Computed values

formula & space group & theory & result \\
\hline
trigonal Mn$_2$TiO$_6$ & P-31m & r²SCAN+U & rms displacement along one axis at 298 K (Mn) 0.050 Å; rms displacement along one axis at 298 K (Ti) 0.060 Å; rms displacement along one axis at 298 K (O) 0.063 Å \\
monoclinic LaY$_3$S$_6$ & P2$_1$/m & r²SCAN & rms displacement along one axis at 298 K (La) 0.084 Å; rms displacement along one axis at 298 K (Y) 0.087 Å; rms displacement along one axis at 298 K (S) 0.089 Å \\
monoclinic InGa$_2$AlO$_6$ & C2/c & r²SCAN & rms displacement along one axis at 298 K (In) 0.065 Å; rms displacement along one axis at 298 K (Ga) 0.063 Å; rms displacement along one axis at 298 K (Al) 0.065 Å; rms displacement along one axis at 298 K (O) 0.073 Å \\
orthorhombic SrCaZnAs$_2$ & Cmc2$_1$ & r²SCAN+rVV10 & rms displacement along one axis at 298 K (Sr) 0.110 Å; rms displacement along one axis at 298 K (Ca) 0.096 Å; rms displacement along one axis at 298 K (Zn) 0.105 Å; rms displacement along one axis at 298 K (As) 0.092 Å \\
orthorhombic Y$_2$ZnS$_4$ & Pnma & r²SCAN & rms displacement along one axis at 298 K (Y) 0.096 Å; rms displacement along one axis at 298 K (Zn) 0.112 Å; rms displacement along one axis at 298 K (S) 0.098 Å \\
orthorhombic Cu$_2$ZnSnS$_4$ & Pmn2$_1$ & r²SCAN & rms displacement along one axis at 298 K (Cu) 0.123 Å; rms displacement along one axis at 298 K (Zn) 0.107 Å; rms displacement along one axis at 298 K (Sn) 0.091 Å; rms displacement along one axis at 298 K (S) 0.095 Å \\
hexagonal ordered W$_{0.5}$Mo$_{0.5}$Se$_2$ & P-6m2 & r²SCAN+rVV10 & rms displacement along one axis at 298 K (W) 0.066 Å; rms displacement along one axis at 298 K (Mo) 0.067 Å; rms displacement along one axis at 298 K (Se) 0.075 Å \\
triclinic Ba$_3$Al$_4$O$_9$ & P-1 & r²SCAN & rms displacement along one axis at 298 K (Ba) 0.093 Å; rms displacement along one axis at 298 K (Al) 0.078 Å; rms displacement along one axis at 298 K (O) 0.101 Å \\
hexagonal Hf$_5$Ge$_3$ & P6$_3$/mcm & r²SCAN & rms displacement along one axis at 298 K (Hf) 0.064 Å; rms displacement along one axis at 298 K (Ge) 0.067 Å \\
orthorhombic CaNiGe$_2$ & Cmcm & r²SCAN & rms displacement along one axis at 298 K (Ca) 0.093 Å; rms displacement along one axis at 298 K (Ni) 0.088 Å; rms displacement along one axis at 298 K (Ge) 0.089 Å \\
Cu2MnCr3Se8 & R-3m & r²SCAN & rms displacement along one axis at 298 K (Cu) 0.100 Å; rms displacement along one axis at 298 K (Mn) 0.086 Å; rms displacement along one axis at 298 K (Cr) 0.085 Å; rms displacement along one axis at 298 K (Se) 0.086 Å \\
CuMgO₂ & No. 67 & r²SCAN & rms displacement along one axis at 298 K (Cu) 0.067 Å; rms displacement along one axis at 298 K (Mg) 0.070 Å; rms displacement along one axis at 298 K (O) 0.071 Å \\